Computed values

Compound & Symmetry & Theory & Result \\
\hline
ScCu2O4 & I41/a & PBEsol & cell volume V (28 atoms) 272.9 Å³; volume per atom 9.748 Å³ \\
Zn2SSe & Cm & LDA & conventional cell volume 161.8 Å³; number of formula units Z 2 \\
Ca2ZnO2I2 & C2/m & PBEsol & volume of the unit cell 306.8 Å³; number of atoms in the cell 14; volume per atom 21.91 Å³ \\
CaSnO3 (calcium metastannate) & Pnma & HSE06 & cell volume V (Z = 4) 246.8 Å³ \\